Sr₄As₂O (001) (I4/mmm) on a Sc₂O₃ (100) (Ia-3) substrate by r²SCAN+rVV10 with HSE06 band edges => Ev(Sr₄As₂O) - Ev(Sc₂O₃) 4.14 eV, Ec(Sr₄As₂O) - Ec(Sc₂O₃) 0.20 eV
Pnna GeAsSe(001) on Cmc21 Si2N2O(110) by r²SCAN+rVV10 with HSE06 band edges => Ev(GeAsSe) - Ev(Si₂N₂O) 0.32 eV, Ec(GeAsSe) - Ec(Si₂N₂O) -4.06 eV
P63mc AlN(11-20) on P3221 SiO2(10-10) by r²SCAN+rVV10 with HSE06 band edges => Ev(AlN) - Ev(SiO₂) 2.52 eV, Ec(AlN) - Ec(SiO₂) 0.302 eV
P4/nmm LaOCl(001) on C2/m SrBi2O4(100) by r²SCAN+rVV10 with HSE06 band edges => Ev(LaOCl) - Ev(SrBi₂O₄) -2.40 eV, Ec(LaOCl) - Ec(SrBi₂O₄) -0.34 eV
P-4m2 Si3Ge(112) [diamond structure (110)] on I-42d ZnSnP2(110), fit 3 by r²SCAN+rVV10 with HSE06 band edges (remark: not checked against measurements) => Ev(Si₃Ge) - Ev(ZnSnP₂) 0.33 eV, Ec(Si₃Ge) - Ec(ZnSnP₂) -0.56 eV
InGaN₂ (100) (Pmc2₁) [wurtzite (11-20)] on a MgGeP₂ (100) (I-42d) substrate by r²SCAN+rVV10 with HSE06 band edges => Ev(InGaN₂) - Ev(MgGeP₂) -0.75 eV, Ec(InGaN₂) - Ec(MgGeP₂) -1.24 eV
Cc Cu2SiS3(010) on F-43m AlSb(110) by r²SCAN+rVV10 with HSE06 band edges => Ev(Cu₂SiS₃) - Ev(AlSb) -0.30 eV, Ec(Cu₂SiS₃) - Ec(AlSb) 0.65 eV
ZnS (100) (F-43m) on a SrO₂ (001) (I4/mmm) substrate by r²SCAN+rVV10 with HSE06 band edges => Ev(ZnS) - Ev(SrO₂) 0.958 eV, Ec(ZnS) - Ec(SrO₂) -0.343 eV
YScO₃ (001) (Pnma) on a CuInS₂ (110) (I-42d) substrate, lattice match 2 by r²SCAN+rVV10 with HSE06 band edges => Ev(YScO₃) - Ev(CuInS₂) -1.68 eV, Ec(YScO₃) - Ec(CuInS₂) 3.44 eV
Sr₃P₂O₈ (0001) (R-3m) on a CdTe (111)B (F-43m) substrate by r²SCAN+rVV10 with HSE06 band edges => Ev(Sr₃P₂O₈) - Ev(CdTe) -2.25 eV, Ec(Sr₃P₂O₈) - Ec(CdTe) 3.99 eV
KBr (110) (Fm-3m) on an YBO₃ (100) (Cmcm) substrate by r²SCAN+rVV10 with HSE06 band edges => Ev(KBr) - Ev(YBO₃) 0.10 eV, Ec(KBr) - Ec(YBO₃) -1.50 eV
InSe (0001) (R3m) on an InP (111)B (F-43m) substrate by r²SCAN+rVV10 with HSE06 band edges => Ev(InSe) - Ev(InP) -0.90 eV, Ec(InSe) - Ec(InP) -1.16 eV
R-3m KNdS2(0001) on I41/amd TbPO4(100) by r²SCAN+rVV10 with HSE06 band edges (remark: 4f levels left out) => Ev(KNdS₂) - Ev(TbPO₄) 5.90 eV, Ec(KNdS₂) - Ec(TbPO₄) 1.07 eV
IrAs₃ (110) (Im-3) on a BaSnO₃ (110) (Pm-3m) substrate, lattice match 2 by r²SCAN+rVV10 with HSE06 band edges => Ev(IrAs₃) - Ev(BaSnO₃) 3.41 eV, Ec(IrAs₃) - Ec(BaSnO₃) 1.55 eV
CsH (100) (Fm-3m) on a BaAu₂O₄ (112) (I4₁/a) substrate by r²SCAN+rVV10 with HSE06 band edges => Ev(CsH) - Ev(BaAu₂O₄) 0.75 eV, Ec(CsH) - Ec(BaAu₂O₄) 0.97 eV
WS₂ (0001) (P6₃/mmc) on a LaAlO₃ (0001) (R-3c) substrate by r²SCAN+rVV10 with HSE06 band edges => Ev(WS₂) - Ev(LaAlO₃) 1.79 eV, Ec(WS₂) - Ec(LaAlO₃) -1.95 eV
I-42d ZnSnSb2(100) on P-4m2 InGaSb2(001) [zincblende (100)], fit 3 by r²SCAN+rVV10 with dielectric-dependent hybrid r²SCAN band edges (remark: not checked against measurements) => Ev(ZnSnSb₂) - Ev(InGaSb₂) 0.01 eV, Ec(ZnSnSb₂) - Ec(InGaSb₂) 0.27 eV
Ge₂Sb₂Te₅ (0001) (P-3m1) on a CaMg₂N₂ (0001) (P-3m1) substrate by r²SCAN+rVV10 with HSE06 band edges => Ev(Ge₂Sb₂Te₅) - Ev(CaMg₂N₂) 0.141 eV, Ec(Ge₂Sb₂Te₅) - Ec(CaMg₂N₂) -2.83 eV
I4/mcm Ba3SiO5(112) on C2/c LiTa3O8(110) by r²SCAN+rVV10 with HSE06 band edges => Ev(Ba₃SiO₅) - Ev(LiTa₃O₈) 2.32 eV, Ec(Ba₃SiO₅) - Ec(LiTa₃O₈) 2.35 eV
MgO (100) (Fm-3m) on a Ca₄Sb₂O (001) (I4/mmm) substrate by r²SCAN+rVV10 with HSE06 band edges => Ev(MgO) - Ev(Ca₄Sb₂O) -3.11 eV, Ec(MgO) - Ec(Ca₄Sb₂O) 2.22 eV
Fm-3m SrSe(100) on Pnna GeAsSe(001) by r²SCAN+rVV10 with HSE06 band edges => Ev(SrSe) - Ev(GeAsSe) 0.618 eV, Ec(SrSe) - Ec(GeAsSe) 1.28 eV
GeO₂ (100) (P4₂/mnm) on a SnS (100) (Pnma) substrate by r²SCAN+rVV10 with HSE06 band edges => Ev(GeO₂) - Ev(SnS) -3.55 eV, Ec(GeO₂) - Ec(SnS) -1.03 eV
Fd-3m ZnCr2O4(100) on P63mc BeO(10-10) by r²SCAN+rVV10 with HSE06 band edges => Ev(ZnCr₂O₄) - Ev(BeO) 0.690 eV, Ec(ZnCr₂O₄) - Ec(BeO) -4.65 eV
Fd-3m Si(100) on Cmc21 Bi2GeO5(100) by r²SCAN+rVV10 with HSE06 band edges => Ev(Si) - Ev(Bi₂GeO₅) 2.19 eV